With LDA, we obtain for Ba4IrO6 [R-3c] (remark: other calculations of this phase find no net moment) a magnetic moment of 0.94 μB/formula unit.
Calculations on tetragonal Cs3W2NCl10 [I4/mmm] with r²SCAN+U+rVV10 (remark: the magnetic order is undecided) yield a magnetic moment of 0.00 μB/formula unit.
Calculations on trigonal Cr2NbTe6 [P-31m] with LDA (remark: not the ground state) yield a magnetic moment of 4.05 μB/formula unit.
With r²SCAN+rVV10, we obtain for orthorhombic Rb2Ni3S4 [Fmmm] a magnetic moment of 0.00 μB/formula unit.